{"formula": "hexagonal HfGaN2F", "sg": "P-6m2, no. 187", "xc": "PET-MAD-S 1.6 (machine-learned potential)", "unit-cell volume [Å³]": 59.97, "number of formula units Z": 1, "volume per atom [Å³]": 11.99}